Computed values

K₃AcPu₂O₉ in P3m1 by DFT (r2SCAN) → formation energy -2.67 eV atom⁻¹
Ag₂S₃ in Fdd2, Ag 3d, reference: silver, in space group 225 by DFT (r2SCAN) → VBM-referenced binding energy (BE) 368.53 eV, core-level shift 0.23 eV, initial-state CLS -0.53 eV, relaxation contribution to the binding energy shift 0.77 eV
Sr3Cr2ZrO9 in C2 by r²SCAN+U → magnetization M 0.00 Bohr magnetons per atom
MgNiPt₂ in Cmmm by DFT (r2SCAN) → EFG V_zz (Mg) -0.69 ×10²¹ V/m², Mg quadrupolar asymmetry parameter η_Q 0.43, magnitude of the Mg quadrupole coupling constant 3.30 MHz, highest Mg NQR frequency 0.958 MHz, EFG V_zz (Ni) -2.39 ×10²¹ V/m², Ni quadrupolar asymmetry parameter η_Q 0.35